Simulation summary

Formula, Space group, System, Theory, Remark, Surface energy [J/m2]
Ti3Ta2MoB4, Amm2, (111) surface, r2SCAN, -, 3.26
β-beryllium diiodide, -, (100) surface, r2SCAN+rVV10, -, 0.22
BeInGaSnAs4, I-4, (102) surface, r2SCAN, -, 0.74
PtPS, P2_13, "(110) surface, 8.2 Å film", r2SCAN, -, 0.69
YPtZn, Pnma, "(210) surface, Pt termination above Y", r2SCAN, -, 1.16
Sr2Cu6P5, I4/mmm, (107) surface, r2SCAN, -, 0.59
NaSr3Sb2H, Immm, "(100) surface, 11.8 Å film", HISS+SOC, doubtful: it includes the strain energy of another functional's geometry, 0.94
Ta3Pd2, I4/mmm, "(001) surface, Pd termination above Ta", r2SCAN, -, 1.83
PI3, P63, (10-13) surface, r2SCAN, -, 0.04
Ba4Zn4Ge19, R3c, (10-11) surface, r2SCAN, may be polar, 0.73
LiAlSe2, Pna21, "(010) surface, 16.5 Å film", r2SCAN, -, 0.51
Ga4Al2P4S3, Pmn2_1, (110) surface, r2SCAN, -, 0.77
LaCuTe2, Pnma, (100) surface, r2SCAN+rVV10, -, 0.45
MgNi2Sb, P63/mmc, "(10-11) surface, no spin", r2SCAN, -, 1.32
Zr3Co2Pd2Sn3, I-4m2, (101) surface, r2SCAN, -, 1.74
UO2(SeO3) (uranyl selenite), P2_1/m, (12-1) surface, r2SCAN+D4, perhaps lowered by a distortion, 0.55
c-Zr3N4, I-43d, (211) surface, r2SCAN, may be polar, 2.08
Hf5Rh2In4, Pbam, (130) surface, r2SCAN, -, 1.58
Sr8GaAl11O24Se2, P-4, (111) surface, r2SCAN, may be polar, 1.33
CaMnNbN3, Cc, (010) surface, r2SCAN, -, 1.39
Pd2Al, Pnma, "(001) surface, 7.8 Å film", PBEsol, -, 1.90
ScNiAl, Imma, "(001) surface, no spin", r2SCAN, -, 1.83
MoO3 (molybdic anhydride), P2_1/c, (102) surface, r2SCAN+U+rVV10, -, 0.48
Mg6Ge2Si, Immm, (013) surface, r2SCAN, -, 0.66
Sc3FeC4, Immm, "(001) surface, Sc termination above 2 C", r2SCAN, -, 1.91
Cs5AuAs2, R-3m, "(11-20) surface, 9.2 Å film", PET-OMat-S (machine-learned potential), -, 0.18
Ta3Si2, P4/mbm, "(100) surface, half a layer of Ta termination above Si", r2SCAN, -, 2.52
Mn2SiO4 (dimanganese silicate), Pnma, (100) surface, r2SCAN, -, 0.77
BiInO3 (bismuth indate), Pna2_1, "(110) surface, half a layer of Bi termination above half a layer of O, half a layer of Bi and 2 O", r2SCAN, -, 0.87
TlBa15W7TcO40, Cm, (20-3) surface, r2SCAN, may be polar, 0.58
GaAl2P3, Imm2, (100) surface, r2SCAN, -, 1.00
Ag5In2Sn2, P-1, "(010) surface, 15.2 Å film", HSE06, doubtful: it includes the strain energy of another functional's geometry, 0.50